| Crystal | Symmetry | Theory | Remark | Result |
|---|---|---|---|---|
| LiCuGa2O4 | P-6m2 | HSE06 hybrid DFT | - | volume of the unit cell (Z = 1) 86.70 Å³ |
| VMo2NbO8 | Pmmm | r2SCAN meta-GGA | doubtful | unit cell volume 130.7 Å³; number of formula units Z 1 |
| Au4SrAs2 | R-3m | r2SCAN meta-GGA | - | cell volume (hexagonal axes) 443.1 Å³; number of atoms in the cell 21 |
| Ru2VO6 | Pnnm | r2SCAN+U | - | volume of the conventional unit cell 186.1 Å³; number of formula units Z 2 |